At the SevenNet-0 (machine-learned potential) level, Zn$_2$Mg$_6$N (P4/mmm) shows a unit-cell volume (Z = 1) of 161.7 Å³ and a volume per atom of 17.96 Å³.